First-principles data

| Crystal | Method | Remark | Cahill-Pohl minimum thermal conductivity at 300 K [W/(m K)] | Cahill-Pohl minimum thermal conductivity at high temperature [W/(m K)] | Longitudinal speed of sound [km/s] | Transverse speed of sound [km/s] |
|---|---|---|---|---|---|---|
| glassy Ge22As31Te47 | r2SCAN+rVV10 | a learned potential made the glass; its conductivities tend to be high | 0.28 | 0.28 | 2.41 | 1.31 |
| amorphous Hf83Si17 oxide | r2SCAN+rVV10 | a learned potential made the glass | 0.91 | 1.0 | 4.80 | 2.46 |
| glassy (ZnO)0.768(Ga2O3)0.081(WO3)0.151 | r2SCAN+rVV10 | a learned potential made the glass | 0.88 | 0.97 | 4.75 | 2.33 |